DFT results

r²SCAN predicts that Ba₄YBi₃O₁₂ (space group Im3̄m) has a real part of the dielectric constant at a wavelength of 633 nm of 4.4 and a dielectric loss factor ε″ at 633 nm wavelength of 1.9.